With r²SCAN+D3(BJ), we obtain for Al2PAs in #160 a unit-cell volume (hexagonal axes, 24 atoms) of 513.8 Å³.
Calculations on RbNbF6 in #160 with PBE yield a unit-cell volume (hexagonal axes) of 797.0 Å³ and a number of formula units Z of 3.
Calculations on MoPt2Ag in P4/mmm with HSE12s yield a unit-cell volume (Z = 1) of 62.15 Å³ and a volume per atom of 15.54 Å³.
With LDA, we obtain for D022-MgAl3 in #139 a unit-cell volume of 136.0 Å³ and a number of formula units Z of 2.